According to r2SCAN+D3(BJ), a Te-on-S substitution (next to 2 Sn and 1 Ta) in S₄Se₄Sn₃Ta in P2/m (1 of 8 replaced) has a density of states N(E) averaged over approximately EF ± 0.4 eV of 0.189 states/eV per atom.

According to DFT (LDA), MoSeTe₃Zr in P3m1 has a density of states N(E) averaged over approximately EF ± 0.4 eV of 0.358 states/eV per atom.

At the DFT-PBEsol level, an Al-on-Ge substitution (site 1 of 3) in Ge₄Nb₃Ti₃ in C2 (1 of 12 replaced) shows a density of states N(E) averaged over approximately EF ± 0.4 eV of 0.467 states/eV per atom.

According to optPBE-vdW, Hg₆SSe₆Sn₂Te in Imm2 has a density of states N(E) averaged over approximately EF ± 0.4 eV of 0.319 states/eV per atom.

At the WC level, Ag5SbO4Se in P4/nmm shows a density of states N(E) averaged over approximately EF ± 0.4 eV of 0.128 states/eV per atom.

According to vdW-DF-cx, a Cl-on-N substitution in BaNPd in P4₂/mmc (1 of 8 replaced) has a density of states N(E) averaged over approximately EF ± 0.4 eV of 0.459 states/eV per atom.

According to MS-PBEl, Ti8Fe3Ag in P4/mmm has a density of states N(E) averaged over approximately EF ± 0.4 eV of 0.877 states/eV per atom.

At the DFT-HSE06 level, Pb2SiGe2C in P3m1 shows a density of states N(E) averaged over approximately EF ± 0.4 eV of 0.159 states/eV per atom, an arithmetic mean of the Voigt and Reuss shear moduli of 34.07 GPa, a VRH Young's modulus of 86.58 GPa, an elastic tensor component C11 of 113.7 GPa, an elastic tensor component C12 of 43.89 GPa and an elastic tensor component C13 of 32.10 GPa.